| Formula | Symmetry | Method | Mass per unit volume [g cm⁻³] | E_compound − E_competing phases [meV/atom] | Cohesive energy (E_coh) [eV atom⁻¹] |
|---|---|---|---|---|---|
| Mg3As2Cl12 | Cm | r2SCAN+rVV10 | 2.34 | 32 | 3.18 |